Within DFT-r2SCAN, ReO3 [P6/mmm] (remark: the magnetic order is undecided) is found to have a total magnetic moment per formula unit of 0.34 Bohr magnetons.

cubic Ni$_2$CoSn intermetallic [F$\bar{4}$3m] was studied in DFT-PBE (remark: not the ground state), where its net magnetic moment equals 1.22 μB/formula unit.

orthorhombic Mn$_2$Ni intermetallic [Pnma] was studied in DFT-r2SCAN, where its total spin moment equals 0.00 μB per formula unit.

Within DFT-HSE06, L12 FePd$_3$ [Pm$\bar{3}$m] is found to have a magnetic moment per formula unit of 4.6 μB.

orthorhombic KSiN$_2$H [Pca2$_1$] was studied in r2SCAN+rVV10, where its magnetic moment equals 0.00 μB per formula unit.

tetragonal Fe$_2$PtNi$_3$ intermetallic [P4/mmm] was studied in TM (remark: another spin order may be lower), where its total magnetic moment per formula unit equals 7.56 μB.

Within DFT-HSE06, CoNiSi [F-43m] (remark: another spin order may be lower) is found to have a total magnetic moment of 2.24 μB/formula unit.

monoclinic NbO$_2$ (niobium oxide) [P2$_1$/c] was studied in DFT-r2SCAN, where its net magnetic moment equals 0.00 μB per formula unit.

Within r2SCAN+rVV10, tetragonal In$_3$AlP$_4$ (indium aluminum phosphide) [I$\bar{4}$2m] is found to have a net moment of 0.00 μB/formula unit.

Within DFT-r2SCAN, orthorhombic SrCaAgF$_5$ (strontium calcium silver fluoride) [Pnma] is found to have a total magnetic moment of 0.00 μB per formula unit.

orthorhombic UGe$_2$ (uranium germanide) [Cmmm] was studied in DFT-HSE06 (remark: other calculations of this phase find no net moment), where its total magnetic moment per formula unit equals 1.92 μB.

RbVTcO5 [C2/c] was studied in r2SCAN+U, where its magnetic moment equals 3.00 μB/formula unit.

Within DFT-r2SCAN, orthorhombic LaCuO$_3$ (lanthanum copper oxide) [Imma] is found to have a net moment of 0.00 μB/formula unit.

Within DFT-r2SCAN, tetragonal RbLiCu$_2$S$_3$ (rubidium lithium copper sulfide) [P4$_2$/mmc] is found to have a total magnetic moment of 0.00 μB/formula unit.

Within DFT-r2SCAN, orthorhombic Hf$_3$Co$_2$Rh intermetallic [Cmmm] is found to have a M$_{tot}$ of 2.60 μB per formula unit.

orthorhombic BaSrZr$_2$O$_6$ (barium strontium zirconium oxide) [Cmmm] was studied in DFT-HSE06, where its magnetic moment equals 0.00 μB/formula unit.